First-principles data

Task: estimate the mBEEF result for tetragonal Mo<sub>4</sub>IrRhCu<sub>2</sub> (space group P4/mmm, #123).
Answer: volume of the conventional unit cell (8 atoms) 110.8 Å³ and volume per atom 13.85 Å³

Q: What does r²SCAN give for rhombohedral NbMo<sub>2</sub>Fe<sub>9</sub> (space group R-3m, #166)?
A: The volume of the conventional unit cell (hexagonal axes, 36 atoms) is 469.8 Å³.

Q: What does r²SCAN give for triclinic Li<sub>2</sub>BiS<sub>3</sub> (space group P-1, #2)?
A: The volume of the conventional unit cell is 261.4 Å³ and the number of atoms in the cell is 12.

Q: What does GGA-PBEsol give for hexagonal dicobalt silicide (Co<sub>2</sub>Si) (space group P6<sub>3</sub>/mmc, #194)?
A: The volume of the conventional unit cell is 61.88 Å³, the number of atoms in the cell is 6 and the volume per atom is 10.31 Å³.

Task: estimate the r²SCAN result for orthorhombic BaCaZnS<sub>3</sub> (space group Cmcm, #63).
Answer: volume of the conventional unit cell 590.9 Å³ and number of atoms in the cell 24

Task: estimate the GGA-PBEsol result for monoclinic Nb<sub>2</sub>Mo<sub>3</sub> (space group C2/m, #12).
Answer: volume of the conventional unit cell 161.0 Å³ and number of formula units Z 2

Task: estimate the PET-MAD-S 1.6 (machine-learned potential) result for trigonal Cd<sub>8</sub>Se<sub>3</sub>STe<sub>4</sub> (space group P3m1, #156).
Answer: volume of the conventional unit cell 504.3 Å³ and number of atoms in the cell 16

Task: estimate the GGA-PBEsol result for Nb2GaC MAX phase (space group P63/mmc).
Answer: volume of the conventional unit cell 113.4 Å³ and number of atoms in the cell 8

Task: estimate the r²SCAN result for rhombohedral HfTaC<sub>2</sub> (space group R-3m, #166).
Answer: volume of the conventional unit cell (hexagonal axes, 12 atoms) 140.6 Å³ and volume per atom 11.72 Å³

Task: estimate the GGA-PBE result for triclinic SiGe<sub>3</sub>N<sub>4</sub>O<sub>2</sub> (space group P1, #1).
Answer: volume of the conventional unit cell 137.0 Å³ and number of formula units Z 1

Q: What does DFT-LDA give for C15 SrPd<sub>2</sub>?
A: The volume of the conventional unit cell is 455.5 Å³ and the number of atoms in the cell is 24.

Task: estimate the r²SCAN result for trigonal LuCuTeSe (space group P3m1, #156).
Answer: volume of the conventional unit cell 100.1 Å³ and number of atoms in the cell 4

Q: What does GGA-PBE give for Au2ScGaSe4 (space group P-3m1)?
A: The volume of the conventional unit cell (Z = 1) is 206.0 Å³.

Q: What does mBEEF give for tetragonal TiAu<sub>4</sub> (space group I4/m, #87)?
A: The volume of the conventional unit cell (10 atoms) is 164.6 Å³ and the volume per atom is 16.46 Å³.

Q: What does PET-OMat-S (machine-learned potential) give for tetragonal barium metatantalate (BaTa<sub>2</sub>O<sub>6</sub>) (space group P4/mmm, #123)?
A: The volume of the conventional unit cell (Z = 1) is 130.7 Å³.

Task: estimate the r2SCAN+U+rVV10 result for monoclinic MnSbF<sub>8</sub> (space group P2<sub>1</sub>, #4).
Answer: volume of the conventional unit cell (20 atoms) 246.8 Å³

Task: estimate the PET-OMat-S (machine-learned potential) result for tetragonal HfPd<sub>8</sub> (space group I4/mmm, #139).
Answer: volume of the conventional unit cell 282.3 Å³, number of formula units Z 2 and volume per atom 15.68 Å³

Task: estimate the rev-vdW-DF2 result for rhombohedral BiScTe<sub>3</sub> (space group R3m, #160).
Answer: volume of the conventional unit cell (hexagonal axes, Z = 3) 480.6 Å³

Q: What does SevenNet-l3i5 (machine-learned potential) give for cubic YPdAu<sub>4</sub> (space group F-43m, #216)?
A: The volume of the conventional unit cell (24 atoms) is 474.9 Å³ and the volume per atom is 19.79 Å³.

Q: What does r2SCAN+rVV10 give for monoclinic LiMgGa<sub>2</sub>AlTe<sub>4</sub> (space group P2<sub>1</sub>/c, #14)?
A: The volume of the conventional unit cell is 1075 Å³, the number of formula units Z is 4 and the volume per atom is 29.87 Å³.

Task: estimate the MACE-MPA-0 (machine-learned potential) result for hexagonal SrPbP (space group P-6m2, #187).
Answer: volume of the conventional unit cell 88.66 Å³ and number of atoms in the cell 3

Task: estimate the HSE result for trigonal PbOs<sub>2</sub>O<sub>6</sub> (space group P-31m, #162).
Answer: volume of the conventional unit cell 126.6 Å³ and number of formula units Z 1

Task: estimate the r²SCAN result for tetragonal TiAlGe (space group I4<sub>1</sub>/amd, #141).
Answer: volume of the conventional unit cell 381.4 Å³ and number of atoms in the cell 24

Task: estimate the SevenNet-l3i5 (machine-learned potential) result for hexagonal SrMg<sub>4</sub>Hf (space group P-6m2, #187).
Answer: volume of the conventional unit cell 315.5 Å³ and number of atoms in the cell 12

Task: estimate the r²SCAN result for Eu2Te4O11 (space group C2/c).
Answer: volume of the conventional unit cell 1025 Å³ and number of formula units Z 4

Task: estimate the MACE-MPA-0+D3(BJ) (machine-learned potential) result for rhombohedral Ba<sub>3</sub>In<sub>4</sub>O<sub>9</sub> (space group R-3, #148).
Answer: volume of the conventional unit cell (hexagonal axes, 48 atoms) 756.0 Å³ and volume per atom 15.75 Å³

Task: estimate the r²SCAN result for NaSb3O8 (space group I222).
Answer: volume of the conventional unit cell 282.0 Å³ and number of formula units Z 2

Q: What does GGA-PBEsol give for zircon-type ZrSiO<sub>4</sub>?
A: The volume of the conventional unit cell is 261.9 Å³, the number of atoms in the cell is 24 and the volume per atom is 10.91 Å³.

Task: estimate the PET-OMat (a learned potential that was trained on PBE), at its own relaxed structure and not DFT's result for MnIrSn (space group F-43m).
Answer: volume of the conventional unit cell (Z = 4) 232.1 Å³

Task: estimate the GGA-PBEsol result for rhombohedral InGa<sub>3</sub>AlP<sub>5</sub> (space group R3m, #160).
Answer: volume of the conventional unit cell (hexagonal axes, 30 atoms) 635.7 Å³ and volume per atom 21.19 Å³

Task: estimate the r²SCAN result for rhombohedral SrNiCl<sub>6</sub> (space group R-3m, #166).
Answer: volume of the conventional unit cell (hexagonal axes, 24 atoms) 584.6 Å³

Q: What does PET-OMat-S (machine-learned potential) give for tetragonal Ba<sub>2</sub>Zr<sub>2</sub>Ni<sub>3</sub>O<sub>8</sub> (space group I4/mmm, #139)?
A: The volume of the conventional unit cell (30 atoms) is 446.4 Å³ and the volume per atom is 14.88 Å³.